{"formula": "Li2WPd9", "sg": "P4/mmm", "xc": "DFT-PBEsol", "unit cell volume (12 atoms) [Å³]": 170.8, "volume per atom [Å³]": 14.23}
{"formula": "Y2C", "sg": "P-3m1", "xc": "DFT-PBEsol", "unit cell volume (3 atoms) [Å³]": 67.36}
{"formula": "Co3Al2Si3O12", "sg": "Ia-3d", "xc": "DFT-HSE06", "unit cell volume [Å³]": 1501, "number of formula units Z": 8}
{"formula": "Ti3GaC2", "sg": "P63/mmc", "xc": "DFT-r2SCAN", "unit cell volume [Å³]": 149.8, "number of formula units Z": 2, "volume per atom [Å³]": 12.48}
{"formula": "IrNi", "sg": "P4/mmm", "xc": "DFT-PBEsol", "unit cell volume (2 atoms) [Å³]": 24.58, "volume per atom [Å³]": 12.29}
{"formula": "SnHfO2S", "sg": "P4/mmm", "xc": "SevenNet-0 (machine-learned potential)", "unit cell volume [Å³]": 85.72, "number of formula units Z": 1}
{"formula": "GeO2", "sg": "C2/m", "xc": "SevenNet-0 (machine-learned potential)", "unit cell volume [Å³]": 1597, "number of atoms in the cell": 72}
{"formula": "InGa2Sb3As2P4", "sg": "P1", "xc": "PET-MAD-S 1.6 (machine-learned potential)", "unit cell volume [Å³]": 297.1, "number of atoms in the cell": 12}
{"formula": "In3GaAs2P2", "sg": "P-4m2", "xc": "MACE-MPA-0+D3(BJ) (machine-learned potential)", "unit cell volume (8 atoms) [Å³]": 205.9}
{"formula": "Ga4SnSb2Te", "sg": "I-42m", "xc": "HSEsol", "unit cell volume [Å³]": 457.0, "number of atoms in the cell": 16, "volume per atom [Å³]": 28.56}
{"formula": "Nb2Ru3Ga", "sg": "P4/mmm", "xc": "DFT-r2SCAN", "unit cell volume [Å³]": 90.18, "number of formula units Z": 1}
{"formula": "ordered Sn0.5Ge0.5", "sg": "F-43m", "xc": "DFT-PBEsol", "unit cell volume (8 atoms) [Å³]": 228.0}
{"formula": "AgAlO2", "sg": "P63/mmc", "xc": "DFT (LDA)", "unit cell volume (Z = 2) [Å³]": 85.17}
{"formula": "HgCdSiTe4", "sg": "I-4", "xc": "r2SCAN+rVV10", "unit cell volume (Z = 2) [Å³]": 450.1}
{"formula": "Zr6IrPd", "sg": "I4/mmm", "xc": "DFT-r2SCAN", "unit cell volume [Å³]": 328.0, "number of formula units Z": 2}
{"formula": "PaS", "sg": "Fm-3m", "xc": "DFT-PBEsol", "unit cell volume (8 atoms) [Å³]": 161.4, "volume per atom [Å³]": 20.17}